| formula | symmetry | functional | unit cell volume (Z = 2) [Å³] |
|---|---|---|---|
| CoMoSe4 (cobalt molybdenum selenide) | P2/c | PET-OMat-S (machine-learned potential) | 224.9 |